{"compound": "Bi3O5", "space_group": "P-1", "method": "r²SCAN", "volume per atom [Å³ per atom]": 17}
{"compound": "ZrNi4Sn", "space_group": "F-43m", "system": "(110) surface, ending in ZrNi2Sn over 2 Ni and, on the other side, ending in 2 Ni over ZrNi2Sn", "method": "r²SCAN", "average surface energy [J m⁻²]": 1.88, "mean tensile surface stress averaged over in-plane directions [N/m]": 1.4}
{"compound": "amorphous Ti58Ca24Si12W6", "method": "r²SCAN", "remark": "a learned potential made the glass; the alloy has partly unmixed", "specific mass [g cm⁻³]": 3.91}
{"compound": "NiAgIn4", "space_group": "P4/mmm", "method": "GGA-PBEsol", "N(E) within ~0.2 eV of E_F [states/eV per atom]": 0.366, "VRH shear modulus G [GPa]": 27.96, "VRH-averaged elastic modulus E [GPa]": 74.65, "elastic stiffness c11 [GPa]": 114.1, "elastic stiffness c12 [GPa]": 55.74, "elastic stiffness c13 [GPa]": 60.22}